Within r2SCAN+rVV10, tetragonal Mn2RhSn is found to have a unit cell volume of 123.8 Å³ and a number of atoms in the cell of 8. Bi2WO6 (C2/m) was studied in GGA-PBEsol, where its unit cell volume equals 495.4 Å³ and its number of formula units Z equals 4. Within GGA-PBEsol, Na2(CO2)(C2O4) (#15) is found to have a unit cell volume of 629.2 Å³, a number of atoms in the cell of 44 and a volume per atom of 14.30 Å³. Within HSE06 hybrid DFT, La3YSc2O9 (P3m1) is found to have a unit cell volume of 211.6 Å³, a number of atoms in the cell of 15 and a volume per atom of 14.11 Å³. InGaAlAs3 (#44) was studied in PET-OMat-S (machine-learned potential), where its unit cell volume equals 306.5 Å³ and its number of atoms in the cell equals 12. Within GGA-PBEsol, Sc4AgZn2In (R-3m) is found to have a unit cell volume (hexagonal axes) of 464.7 Å³ and a number of formula units Z of 3. Within rev-vdW-DF2, HfIr2Cu (#123) is found to have a unit cell volume (Z = 1) of 59.84 Å³. Within r2SCAN meta-GGA, Sc2SnH2 (#139) is found to have a unit cell volume of 139.5 Å³ and a number of formula units Z of 2. Rb2NpS3 (C2/m) was studied in r2SCAN+rVV10, where its unit cell volume (24 atoms) equals 707.8 Å³. Within r2SCAN meta-GGA, Rb2InBiBrCl5 (#1) is found to have a unit cell volume (10 atoms) of 357.1 Å³. Within r2SCAN meta-GGA, Ti2Mn2CoIrGe2 (#115) is found to have a unit cell volume (8 atoms) of 101.4 Å³ and a volume per atom of 12.67 Å³. Within r2SCAN+D3(BJ), beta-GaS (#194) is found to have a unit cell volume of 171.5 Å³ and a number of atoms in the cell of 8. Within GGA-PBE, HfNbC2 (#164) is found to have a unit cell volume of 49.65 Å³ and a number of formula units Z of 1. Within vdW-DF2, ScPS4 (#2) is found to have a unit cell volume (12 atoms) of 286.6 Å³. TaNb2C3 (#71) was studied in PET-OMAD-S (machine-learned potential), where its unit cell volume equals 132.1 Å³, its number of atoms in the cell equals 12 and its volume per atom equals 11.01 Å³. Within r2SCAN meta-GGA, Cu2ZrO4 (R-3m) is found to have a unit cell volume (hexagonal axes, 21 atoms) of 263.8 Å³ and a volume per atom of 12.56 Å³. Au2TiTe6 (#162) was studied in r2SCAN+D4, where its unit cell volume (Z = 1) equals 239.8 Å³. Within r2SCAN+rVV10, AlGe5Bi2 (#8) is found to have a unit cell volume (160 atoms) of 4098 Å³. Within GGA-PBEsol, Hf4Mn2FeCo5 (#12) is found to have a unit cell volume (24 atoms) of 318.4 Å³. Within GGA-PBEsol, Er2CuO4 (#139) is found to have a unit cell volume of 166.0 Å³ and a number of atoms in the cell of 14. Within r2SCAN+rVV10, K2NaInBi2 (#72) is found to have a unit cell volume of 852.0 Å³ and a number of formula units Z of 4. MgAg4In (#12) was studied in r2SCAN meta-GGA, where its unit cell volume (12 atoms) equals 218.3 Å³. ScAu4 (I4/m) was studied in r2SCAN meta-GGA, where its unit cell volume equals 177.1 Å³ and its number of formula units Z equals 2. Within GGA-PBEsol, SnCd2Se2Te (P-3m1) is found to have a unit cell volume (6 atoms) of 151.1 Å³.